First-principles data

Q: What does r2SCAN+U give for CuCoMn2O6 (space group R3)?
A: The volume of the unit cell (hexagonal axes, Z = 3) is 289.2 Å³ and the volume per atom is 9.640 Å³.

Task: estimate the r2SCAN+rVV10 result for BiO$_{2}$ (space group C2/c, monoclinic).
Answer: volume of the unit cell 337.0 Å³ and number of atoms in the cell 24

Task: estimate the HSE result for CaFeAgAs2 (space group P21/c).
Answer: cell volume 430.0 Å³ and number of formula units Z 4

Q: What does r2SCAN+U give for Sr$_{16}$Co$_{7}$AuMo$_{8}$O$_{48}$ (space group P$\bar{1}$, triclinic)?
A: The volume of the conventional unit cell (80 atoms) is 1006 Å³.

Task: estimate the SevenNet-0 (machine-learned potential) result for Ag$_{2}$CaSiS$_{4}$ (space group Pmn2$_{1}$, orthorhombic).
Answer: unit cell volume 381.5 Å³, number of atoms in the cell 16 and volume per atom 23.84 Å³

Q: What does r²SCAN give for CoNi2Ge2 (space group P21/m)?
A: The unit cell volume is 1024 Å³ and the number of atoms in the cell is 80.

Q: What does r2SCAN+rVV10 give for SrIF (space group P4/nmm)?
A: The cell volume is 158.3 Å³ and the number of formula units Z is 2.

Task: estimate the DFT-LDA result for Ru$_{3}$Si (space group Fm$\bar{3}$m, cubic).
Answer: unit cell volume 207.6 Å³, number of formula units Z 4 and volume per atom 12.97 Å³

Q: What does rev-vdW-DF2 give for alpha-SnSe (space group Pnma, orthorhombic)?
A: The unit cell volume is 219.7 Å³ and the number of atoms in the cell is 8.

Task: estimate the HSE result for CrB$_{2}$P$_{4}$ (space group P6$_{3}$/mmc, hexagonal).
Answer: unit cell volume (14 atoms) 181.0 Å³

Q: What does GGA-PBEsol give for rocksalt ZrN?
A: The cell volume V (Z = 4) is 94.29 Å³.

Q: What does r²SCAN give for Ag$_{2}$HgSnS$_{3}$Se (space group Pm, monoclinic)?
A: The conventional cell volume is 417.5 Å³ and the number of formula units Z is 2.

Task: estimate the GGA-PBEsol result for TiIrGe (space group P$\bar{6}$m2, hexagonal).
Answer: cell volume V (Z = 1) 44.21 Å³ and volume per atom 14.74 Å³

Task: estimate the r²SCAN result for RaBaHf$_{2}$O$_{6}$ (space group P4/mmm, tetragonal).
Answer: conventional cell volume 147.9 Å³ and number of atoms in the cell 10

Task: estimate the r²SCAN result for PrRuGe (space group P4/nmm, tetragonal).
Answer: cell volume V (6 atoms) 129.4 Å³

Q: What does r²SCAN give for Ca$_{4}$NF$_{5}$ (space group Immm, orthorhombic)?
A: The cell volume V (Z = 2) is 298.2 Å³.

Task: estimate the GGA-PBE result for Zn$_{5}$S$_{2}$SeTe$_{2}$ (space group I$\bar{4}$m2, tetragonal).
Answer: unit cell volume 487.6 Å³ and number of formula units Z 2

Q: What does GGA-PBEsol give for α-MgH$_{2}$ (space group P4$_{2}$/mnm, tetragonal)?
A: The unit-cell volume (Z = 2) is 60.36 Å³.

Task: estimate the r²SCAN result for Y$_{2}$Ag$_{2}$Se$_{3}$S (space group Cm, monoclinic).
Answer: unit cell volume (16 atoms) 406.7 Å³

Q: What does r²SCAN give for ReMn6Ir6 (space group P4/mmm)?
A: The cell volume (Z = 2) is 359.6 Å³.

Q: What does r2SCAN+rVV10 give for Sr2PdBr (space group P21/m)?
A: The cell volume V is 242.4 Å³ and the number of atoms in the cell is 8.

Task: estimate the r²SCAN result for LiZn$_{2}$GaS$_{4}$ (space group I$\bar{4}$2m, tetragonal).
Answer: volume of the conventional unit cell 314.5 Å³ and number of formula units Z 2

Task: estimate the r2SCAN+rVV10 result for ordered Rb$_{0.2}$K$_{0.8}$Cl (space group Cmmm, orthorhombic).
Answer: cell volume V (120 atoms) 4206 Å³

Task: estimate the HSE result for LuIn$_{3}$O$_{6}$ (space group Ia$\bar{3}$, cubic).
Answer: unit cell volume 1067 Å³, number of formula units Z 8 and volume per atom 13.34 Å³